Rb2MgGeCl6 (space group R-3) was studied in a symmetry test for piezoelectricity, where its size of the longitudinal piezoelectric coefficient d along c equals 0.0 pC/N, its largest coupling of a longitudinal thickness vibration equals 0.0 %, its largest longitudinal piezoelectric strain coefficient equals 0.0 pC/N, its largest longitudinal piezoelectric stress coefficient equals 0.00 C/m², its largest transverse coefficient e31,f of a clamped film equals 0.00 C/m² and its largest longitudinal piezoelectric voltage coefficient equals 0 mV m/N.

NaAs3F10 (space group P6_3) was studied in r²SCAN, for one domain at 0 K, where its size of the longitudinal piezoelectric coefficient d along c equals 13.3 pC/N.

Within a symmetry test for piezoelectricity, KNaI2O6 (space group P2_1/c) is found to have a size of the longitudinal piezoelectric coefficient d along c of 0.0 pC/N, a largest coupling of a longitudinal thickness vibration of 0.0 %, a largest longitudinal piezoelectric strain coefficient of 0.0 pC/N, a largest longitudinal piezoelectric stress coefficient of 0.00 C/m², a largest transverse coefficient e31,f of a clamped film of 0.00 C/m² and a largest longitudinal piezoelectric voltage coefficient of 0 mV m/N.

RhBaLiF6 (space group P312) was studied in r²SCAN, for one domain at 0 K, where its size of the longitudinal piezoelectric coefficient d along c equals 0.0 pC/N.